First-principles data

crystal, space group, functional, electronic specific heat coefficient [mJ/(mol K²)]
YZrCo₂, P4/mmm, PBEsol+DMFT, 14.948